{"compound": "LaSn2Sb", "space_group": "P4/mmm", "method": "DFT (PBEsol)", "volume of the unit cell (Z = 1) [Å³]": 106.8, "volume per atom [Å³]": 26.70}
{"compound": "Al2SbBi", "space_group": "I-42d", "method": "mBEEF", "unit cell volume [Å³]": 491.4, "number of formula units Z": 4}
{"compound": "SrAlSiH", "space_group": "P3m1", "method": "hybrid DFT (HSE06)", "cell volume [Å³]": 76.00, "number of formula units Z": 1, "volume per atom [Å³]": 19.00}
{"compound": "vanadium pentoxide (V2O5)", "space_group": "I2_13", "method": "DFT (PBE)", "unit cell volume [Å³]": 800.2, "number of atoms in the cell": 28, "volume per atom [Å³]": 28.58}
{"compound": "2H-WSe2", "space_group": "P63/mmc", "method": "GFN1-xTB (tight binding)", "unit cell volume (6 atoms) [Å³]": 113.1}
{"compound": "body-centered cubic niobium", "method": "OFR2", "unit cell volume (2 atoms) [Å³]": 35.70, "volume per atom [Å³]": 17.85}
{"compound": "CdTiTeO6", "space_group": "P312", "method": "DFT (r2SCAN)", "cell volume [Å³]": 110.9, "number of formula units Z": 1}
{"compound": "Zn7FeTa16N32", "space_group": "P1", "method": "DFT (r2SCAN)", "unit-cell volume (Z = 1) [Å³]": 667.5}
{"compound": "Nb6C", "space_group": "C2/m", "method": "DFT (r2SCAN)", "unit-cell volume (14 atoms) [Å³]": 233.7}
{"compound": "Ba2BeN2", "space_group": "I4/mmm", "method": "DFT (r2SCAN)", "unit-cell volume (Z = 2) [Å³]": 204.5}
{"compound": "ordered Sn0.25Si0.75C", "space_group": "P3m1", "method": "DFT (PBEsol)", "unit-cell volume [Å³]": 93.36, "number of atoms in the cell": 8}
{"compound": "B2AsSb", "space_group": "R3m", "method": "DFT (PBEsol)", "unit cell volume (hexagonal axes) [Å³]": 188.5, "number of formula units Z": 3, "volume per atom [Å³]": 15.71}
{"compound": "ZrSnSeTe3", "space_group": "P3m1", "method": "r²SCAN+rVV10", "unit cell volume [Å³]": 180.5, "number of atoms in the cell": 6}
{"compound": "delta-molybdenum mononitride", "space_group": "P6_3mc", "method": "SevenNet-l3i5 (machine-learned potential)", "volume of the conventional unit cell [Å³]": 164.1, "number of formula units Z": 8}
{"compound": "Rb2Na2CmO4", "space_group": "C2/m", "method": "DFT (r2SCAN)", "unit-cell volume [Å³]": 333.0, "number of atoms in the cell": 18}
{"compound": "RbAsS2", "space_group": "Cc", "method": "SCAN+rVV10", "volume of the conventional unit cell [Å³]": 492.2, "number of atoms in the cell": 16}
{"compound": "Sc2NiPt3", "space_group": "Cmmm", "method": "DFT (r2SCAN)", "unit cell volume (Z = 2) [Å³]": 186.7}
{"compound": "GaAlSb2", "space_group": "Cm", "method": "DFT (PBEsol)", "conventional cell volume [Å³]": 694.8, "number of formula units Z": 6}
{"compound": "Cs4BeAs2", "space_group": "R-3m", "method": "r²SCAN+D3(BJ)-ATM", "unit cell volume (hexagonal axes) [Å³]": 893.6, "number of formula units Z": 3}
{"compound": "LiAlB4", "space_group": "P6/mmm", "method": "DFT (PBE)", "volume of the conventional unit cell [Å³]": 52.20, "number of formula units Z": 1}
{"compound": "TiRuNbN3", "space_group": "P3m1", "method": "DFT (r2SCAN)", "unit cell volume (6 atoms) [Å³]": 60.86}
{"compound": "TiPd3", "space_group": "Pmmn", "method": "DFT (PBEsol)", "volume of the conventional unit cell [Å³]": 116.4, "number of formula units Z": 2, "volume per atom [Å³]": 14.55}
{"compound": "Ge2STe", "space_group": "Pm", "method": "DFT (PBEsol)", "volume of the conventional unit cell [Å³]": 96.12, "number of formula units Z": 1}
{"compound": "Zr6C", "space_group": "P-31m", "method": "r²SCAN+SOC", "unit cell volume (Z = 1) [Å³]": 148.9, "volume per atom [Å³]": 21.27}
{"compound": "Ti3Mo3Al2C4", "space_group": "P-3m1", "method": "DFT (r2SCAN)", "unit cell volume (12 atoms) [Å³]": 150.2}
{"compound": "Y2NiSnSe6", "space_group": "C2", "method": "r²SCAN+rVV10", "unit-cell volume (160 atoms) [Å³]": 4118}
{"compound": "Ga7YP8", "space_group": "P3m1", "method": "DFT (PBE)", "volume of the unit cell [Å³]": 354.3, "number of atoms in the cell": 16}
{"compound": "Ga7Sb4As3", "space_group": "R3m", "method": "DFT (LDA)", "unit cell volume (hexagonal axes) [Å³]": 1077, "number of formula units Z": 3}
{"compound": "CaAgTeBr", "space_group": "R-3m", "method": "r²SCAN+rVV10", "unit cell volume (hexagonal axes) [Å³]": 697.7, "number of atoms in the cell": 24}
{"compound": "Zr3Co2", "space_group": "Immm", "method": "DFT (r2SCAN)", "unit cell volume (10 atoms) [Å³]": 175.2}
{"compound": "Sc2PdAg", "space_group": "Fm-3m", "method": "r²SCAN-L", "volume of the unit cell [Å³]": 304.3, "number of formula units Z": 4, "volume per atom [Å³]": 19.02}
{"compound": "Cd2BeSeTe2", "space_group": "I-4m2", "method": "DFT (PBE)", "volume of the conventional unit cell [Å³]": 349.3, "number of formula units Z": 2}